formula & space group & method & result \\
\hline
hexagonal Sc2Zn6Sn3 & No. 189 & r2SCAN meta-GGA & electric field gradient (EFG) Vzz at scandium nuclei -1.66 ×10²¹ V/m²; asymmetry parameter η of the Sc EFG tensor 0.00; absolute value of eQV_zz/h at the scandium nucleus 8.81 MHz; max. NQR freq. (Sc) 1.89 MHz; electric field gradient (EFG) Vzz at tin nuclei 6.74 ×10²¹ V/m²; asymmetry parameter η of the Sn EFG tensor 0.35 \\
monoclinic Sr2AgSi2 & No. 12 & r2SCAN meta-GGA & electric field gradient (EFG) Vzz at silver nuclei 18.6 ×10²¹ V/m²; asymmetry parameter η of the Ag EFG tensor 0.13 \\
monoclinic La3CuAl3 & No. 12 & r2SCAN meta-GGA & electric field gradient (EFG) Vzz at copper nuclei 1.27 ×10²¹ V/m²; asymmetry parameter η of the Cu EFG tensor 0.61; absolute value of eQV_zz/h at the copper nucleus 6.74 MHz; max. NQR freq. (Cu) 3.57 MHz \\
triclinic C14H10N2O6V & No. 2 & r2SCAN+rVV10 & electric field gradient (EFG) Vzz at vanadium nuclei -1.42 ×10²¹ V/m²; asymmetry parameter η of the V EFG tensor 0.40; absolute value of eQV_zz/h at the vanadium nucleus 1.79 MHz; max. NQR freq. (V) 0.377 MHz \\